DFT results

Sr-Pd-Bi compound Sr2Pd15Bi2 (#166); r²SCAN; electric field gradient (EFG) V_zz at strontium nuclei 5.25 ×10²¹ V/m²; EFG asymmetry parameter η at the Sr site 0.00; magnitude of the Sr quadrupole coupling constant 38.7 MHz; highest zero-field quadrupole resonance frequency of the Sr nuclei 6.45 MHz; electric field gradient (EFG) V_zz at bismuth nuclei -4.88 ×10²¹ V/m²; EFG asymmetry parameter η at the Bi site 0.00
Mg-Rh-Zn compound Mg12RhZn6 (#148); r²SCAN (remark: metallic, and in good metals electrons carry most of the heat); Pugh's ratio B/G 2.53; v_l 4.72 km/s; transverse sound velocity 2.40 km/s; Debye sound velocity v_D 2.69 km/s; Debye characteristic temperature 302 K; minimum lattice contribution to the thermal conductivity 0.75 W/mK
bismuth molybdenum oxide Bi3MoO7 (#5); HSE; magnitude of the largest Mo magnetic moment within atomic spheres 0.45 Bohr magnetons
silver gallium aluminum oxide Ag2GaAlO4 (#164), O 1s core electrons; HSE; binding energy below the valence band edge 527.88 eV